Calculated properties

Compound; Symmetry; System; Functional; Remark; Result; measured
Sc2Ga4AlInO12; C2, monoclinic; +2% uniaxial strain parallel to [100]; PBEsol; -; volume 11.4 Å³ per atom; -
Cd2OS; Cmc21; -; HSE06 + spin-orbit coupling; -; "undoped Seebeck coefficient (a, 900 K) 23 μV/K; undoped Seebeck coefficient (b, 600 K) -810 μV/K; undoped Seebeck coefficient (b, 900 K) -557 μV/K; undoped Seebeck coefficient (c, 600 K) -892 μV/K; undoped Seebeck coefficient (c, 900 K) -610 μV/K"; -
Na2Sn(C2O4)2; C2/c; electrons; r2SCAN + spin-orbit coupling; -; "Seebeck coefficient at 300 K (doping 1e+18 per cm³) -698 μV/K; Seebeck coefficient at 300 K (doping 1e+19 per cm³) -499 μV/K; Seebeck coefficient at 300 K (doping 1e+20 per cm³) -301 μV/K; Seebeck coefficient at 300 K (doping 1e+21 per cm³) -114 μV/K"; -
Cu3NbTe3Se; R3m, rhombohedral; -; r2SCAN and r2SCAN+rVV10; signs depend on the cell's orientation; "electrons' part of the Pockels coefficient (r22) -1.80 pm/V; electrons' part of the Pockels coefficient (r33) 1.02 pm/V; electrons' part of the Pockels coefficient (r51) -0.51 pm/V; electrons' part of the Pockels coefficient (r13) -0.48 pm/V"; -
TiNbCo2Cu; Pmc21, orthorhombic; -; PBEsol; -; "density of states within about 0.4 eV of the Fermi level 0.863 states/eV per atom; shear modulus (Hill average) 66.23 GPa; Young's modulus (Hill average) 178.1 GPa; highest zone-centre vibration of the computed cell 306.8 cm⁻¹; Poisson's ratio (Hill average) 0.345; longitudinal speed of sound in a polycrystal 5.874 km/s"; -
MgZn2Se3; P-3m1, trigonal; -; LDA; doubtful: it includes the strain energy of another functional's geometry; formation energy -0.67 eV per atom; -
Sr2CoCuN; P4/mmm, tetragonal; -; r²SCAN; -; "mean field temperature 789 K; Curie Weiss temperature -660 K"; -
LaCd(100) deposited on Cu2HgSiTe4(001); -; -; r2SCAN+rVV10; -; "shortest distance across 3.00 Å; interface dipole -1.77 eV"; -
Hf3CrPt12; P4/mmm, tetragonal; -; r²SCAN; -; "sizes of spin moments (with spin-orbit coupling, Cr) 3.38 μB; net spin moment (with spin-orbit coupling) 3.29 μB per formula unit"; -
rock-salt CrN; -; -; HSE06+D3; -; calculated band gap 1.44 eV; -
CuTe2I; P21/c, monoclinic; -; r2SCAN+rVV10; -; "energy above hull 0.0 meV/atom; cohesive energy 2.79 eV/atom; density 5.90 g/cm³; formation energy with spin-orbit coupling -0.134 eV/atom"; -
Mg2Pd5Sb; Pbam, orthorhombic; -; r²SCAN; -; "quadrupole coupling size (Sb) 70.0 MHz; highest NQR line (Sb) 21.0 MHz"; -
scheelite SrWO4; I41/a, tetragonal; -; HSE06+BSE; -; "binding energy of the lowest direct exciton 2.003 eV; energy of the lowest bright exciton 4.342 eV; refractive index at 589 nm with excitons 1.945"; refractive index 1.8618 (at 589 nm, in the basal plane)
palladium silicide (0001) (Fe2P structure)–iridium(001) interface; -; -; r2SCAN+rVV10; -; "work of separation 4.06 J/m²; work of adhesion (at most twice the metal's surface energy) 4.06 J/m²; contact angle 82 degrees; spacing 1.64 Å"; -
MgSc5Ni3Au3; Imm2, orthorhombic; using the MgSc5Cu3Ni3 cell parameters; HSE12s; -; density of states within about 0.4 eV of the Fermi level 0.467 states/eV per atom; -
Ba3AlHO4; Pnma, orthorhombic; T = 300 K; r²SCAN; -; "median free path (heat carriers) 27 nm; median speed (heat carriers) 2.4 km/s; median lifetime (heat carriers) 9.1 ps"; -